Formula; Space group; Method; Result
Y2Sc3GaN6; Pm; PBEsol; unit cell volume (12 atoms) 143.7 Å³
Ag6AuIn4Ni; Cm; LDA; "unit-cell volume (Z = 2) 412.8 Å³; volume per atom 17.20 Å³"